{"formula": "Pt2Pd3", "sg": "I4/mmm, tetragonal", "xc": "r2SCAN", "bulk elastic modulus [GPa]": 215}
{"formula": "NpRb6O6", "sg": "R-3, rhombohedral", "xc": "HSE06", "computed smallest direct band-gap energy Eg,dir [eV]": 3.60}
{"formula": "TiSr4O6", "sg": "I4/mmm, tetragonal", "xc": "r2SCAN", "magnetization M [μB/atom]": 0.00}
{"formula": "CdNaF3", "sg": "R3c, rhombohedral", "xc": "r2SCAN shifted to the HSE06 gap", "zero-frequency electronic refractive index": 1.46, "clamped-ion dielectric permittivity ε(∞)": 2.13, "RI at 589 nm": 1.47, "long-wavelength Δn": 0.006, "birefringence at 589 nm": 0.006, "Abbe number Vd": 67}
{"formula": "IrGe4", "sg": "Ccce, orthorhombic", "xc": "r2SCAN", "C11 [GPa]": 255, "C12 [GPa]": 71.4, "C13 [GPa]": 40.1, "C22 [GPa]": 156, "C23 [GPa]": 64.7, "C33 [GPa]": 233}
{"formula": "Mo2Ti", "sg": "I4/mmm, tetragonal", "xc": "r2SCAN", "V/N [Å^3/atom]": 15.7}
{"formula": "AlB6As7", "sg": "R3, rhombohedral", "xc": "PBEsol", "bulk elastic modulus [GPa]": 125}
{"formula": "perovskite yttrium scandate", "xc": "r2SCAN", "magnetization M [μB/atom]": 0.00}
{"formula": "MgHf3Mo", "sg": "Pm-3m", "xc": "r2SCAN", "ΔEf [eV/atom]": 0.17}
{"formula": "Ag(100) [Fm-3m]/Li3Sb(100) [Fm-3m]", "xc": "r2SCAN+rVV10 with HSE06 band edges", "remark": "this method failed a lab check: a barrier's change between two metals on one substrate", "electron Schottky barrier [eV]": 0.962, "hole Schottky barrier [eV]": 0.0665}
{"formula": "NiCu2Ba2F12", "sg": "P-1, triclinic", "xc": "r2SCAN+U shifted to the HSE06 gap", "a-axis refractive index at 589 nm": 1.05, "principal index of refraction at λ = 589 nm with vibration direction 45° from c": 1.35, "index of refraction at 25° to the b-axis for a wavelength of 589 nm": 1.83}
{"formula": "hexagonal SnPt", "xc": "r2SCAN", "ρ [g/cm3]": 12.84, "formation energy ΔEcp relative to the most competing phases [meV atom⁻¹]": -84, "cohesive energy [eV/atom]": 5.08, "total density of states (TDOS) at EF [per eV per atom]": 0.34, "observed": "density 13.18 g/cm³ (niggliite, nickeline group)"}